Task: estimate the LDA result for CrVZrN₃ (space group #156).
Answer: volume of the unit cell (6 atoms) 55.59 Å³ and volume per atom 9.266 Å³

Q: What does PBEsol give for MgLuAu₂Zn₂ (space group #164)?
A: The unit-cell volume is 107.5 Å³ and the number of atoms in the cell is 6.

Q: What does r²SCAN+rVV10 give for LaPbO (space group #129)?
A: The unit-cell volume (6 atoms) is 143.1 Å³.

Q: What does r2SCAN give for LaHfCu₂ (space group #123)?
A: The cell volume is 80.14 Å³, the number of formula units Z is 1 and the volume per atom is 20.04 Å³.

Q: What does CHGNet 0.3.0 (machine-learned potential) give for InC (space group #194)?
A: The unit-cell volume is 65.52 Å³ and the number of atoms in the cell is 4.

Task: estimate the r²SCAN+rVV10 result for calcium zinc oxysulfide (CaZnOS) (space group #186).
Answer: volume of the conventional unit cell (Z = 2) 136.4 Å³ and volume per atom 17.05 Å³

Task: estimate the r2SCAN result for zinc-blende CdSe (space group F-43m).
Answer: conventional cell volume (8 atoms) 230.7 Å³ and volume per atom 28.84 Å³

Q: What does r2SCAN give for SrScIn (space group P63/mmc)?
A: The unit cell volume is 180.1 Å³, the number of atoms in the cell is 6 and the volume per atom is 30.01 Å³.